When amorphous Si:H (44 at.% H, 1.948 g/cm3) is calculated with r2SCAN+rVV10 (remark: a learned potential made the glass), the vibrational entropy at 300 K is 1.73 k_B per atom and the zero-point energy is 127 meV/atom.
When amorphous Si–Sb–Se (15 at.% Si, 30 at.% Sb and 55 at.% Se) is calculated with r2SCAN+rVV10 (remark: a learned potential made the glass), the vibrational entropy at 300 K is 4.91 k_B per atom and the zero-point energy is 29.4 meV/atom.
We ran DFT (r2SCAN) on amorphous Fe–Nb–B (59 at.% Fe, 14 at.% Nb and 27 at.% B) (remark: a learned potential made the glass) and found that its vibrational entropy at 300 K is 2.92 k_B per atom and its zero-point energy is 51.6 meV/atom.
When amorphous Ag–Te–Se (5 at.% Ag, 25 at.% Te and 70 at.% Se) is calculated with r2SCAN+rVV10 (remark: a learned potential made the glass), the vibrational entropy at 300 K is 5.64 k_B per atom and the zero-point energy is 21.1 meV/atom.
When amorphous B0.505C0.084N0.411:H (5 at.% H, 3.013 g/cm3) is calculated with r2SCAN+rVV10 (remark: a learned potential made the glass; the glass is under strong stress), the vibrational entropy at 300 K is 0.598 k_B per atom and the zero-point energy is 158 meV/atom.
When amorphous P15Ge5Te45Se35 is calculated with r2SCAN+rVV10 (remark: a learned potential made the glass), the vibrational entropy at 300 K is 5.32 k_B per atom and the zero-point energy is 25.2 meV/atom.
We ran r2SCAN+rVV10 on amorphous In0.44Ga0.3Zr0.26Ox (remark: a learned potential made the glass) and found that its vibrational entropy at 300 K is 2.49 k_B per atom and its zero-point energy is 65.1 meV/atom.
When amorphous Ge–As–Te (10 at.% Ge, 5 at.% As and 85 at.% Te) is calculated with r2SCAN+rVV10 (remark: a learned potential made the glass), the vibrational entropy at 300 K is 6.00 k_B per atom and the zero-point energy is 18.1 meV/atom.
When amorphous Co60Y22Fe18 is calculated with DFT (r2SCAN) (remark: a learned potential made the glass), the vibrational entropy at 300 K is 4.04 k_B per atom and the zero-point energy is 31.2 meV/atom.
When amorphous Ba0.3Si0.3Zr0.22La0.18Ox is calculated with r2SCAN+rVV10 (remark: a learned potential made the glass), the vibrational entropy at 300 K is 2.67 k_B per atom and the zero-point energy is 69.9 meV/atom.
When amorphous Ge–Sb–Te (45 at.% Ge, 25 at.% Sb and 30 at.% Te) is calculated with r2SCAN+rVV10 (remark: a learned potential made the glass), the vibrational entropy at 300 K is 5.23 k_B per atom and the zero-point energy is 23.0 meV/atom.
We ran r2SCAN+rVV10 on amorphous Si0.52La0.25Mg0.23Ox (remark: a learned potential made the glass) and found that its vibrational entropy at 300 K is 2.08 k_B per atom and its zero-point energy is 85.8 meV/atom.
When amorphous Ge50In20Te30 is calculated with r2SCAN+rVV10 (remark: a learned potential made the glass), the vibrational entropy at 300 K is 5.16 k_B per atom and the zero-point energy is 23.6 meV/atom.
When amorphous B0.57Ca0.18Si0.16Al0.09Ox is calculated with r2SCAN+rVV10 (remark: a learned potential made the glass), the vibrational entropy at 300 K is 1.71 k_B per atom and the zero-point energy is 111 meV/atom.
When amorphous Ge–Sb–Te–Se (24 at.% Ge, 15 at.% Sb, 21 at.% Te and 40 at.% Se) is calculated with r2SCAN+rVV10 (remark: a learned potential made the glass), the vibrational entropy at 300 K is 5.26 k_B per atom and the zero-point energy is 23.7 meV/atom.
When amorphous Si0.545N0.455:H (23 at.% H, 2.465 g/cm3) is calculated with r2SCAN+rVV10 (remark: a learned potential made the glass), the vibrational entropy at 300 K is 1.26 k_B per atom and the zero-point energy is 131 meV/atom.